crystal; symmetry; case; functional; remark; result
cubic cadmium peroxide; -; p-type carriers; HSE06 with spin–orbit coupling; -; "thermoelectric power at 600 K and a carrier density of 1e+18 cm⁻³ 729 μV K⁻¹; thermoelectric power at 600 K and a carrier density of 1e+19 cm⁻³ 531 μV K⁻¹; thermoelectric power at 600 K and a carrier density of 1e+20 cm⁻³ 336 μV K⁻¹; thermoelectric power at 600 K and a carrier density of 1e+21 cm⁻³ 168 μV K⁻¹"
Ba₂Y₃Si₂O₈F₅; Pba2; electrons in the conduction band; r2SCAN with spin–orbit coupling; -; "thermoelectric power at 600 K and a carrier density of 1e+18 cm⁻³ -512 μV K⁻¹; thermoelectric power at 600 K and a carrier density of 1e+19 cm⁻³ -316 μV K⁻¹; thermoelectric power at 600 K and a carrier density of 1e+20 cm⁻³ -136 μV K⁻¹"
beta1-NiZn; -; electrons in the conduction band; r2SCAN with spin–orbit coupling; The undoped crystal's own electrons and holes change the coefficient by 10 μV/K or more up to 10²¹ per cm³ at 300 K, up to 10²¹ at 600 K and up to 10²¹ at 900 K, and the second set's often at heavier doping and lower temperature too. Those values hang on the overlap, and on giving electrons and holes the same relaxation time; "thermoelectric power at 600 K and a carrier density of 1e+18 cm⁻³ -7 μV K⁻¹; thermoelectric power at 600 K and a carrier density of 1e+19 cm⁻³ -7 μV K⁻¹; thermoelectric power at 600 K and a carrier density of 1e+20 cm⁻³ -7 μV K⁻¹; thermoelectric power at 600 K and a carrier density of 1e+21 cm⁻³ -7 μV K⁻¹"
orthorhombic SiP; Cmc21; electrons; HSE06 with spin–orbit coupling; -; "thermoelectric power at 600 K and a carrier density of 1e+18 cm⁻³ -667 μV K⁻¹; thermoelectric power at 600 K and a carrier density of 1e+19 cm⁻³ -469 μV K⁻¹; thermoelectric power at 600 K and a carrier density of 1e+20 cm⁻³ -275 μV K⁻¹; thermoelectric power at 600 K and a carrier density of 1e+21 cm⁻³ -104 μV K⁻¹"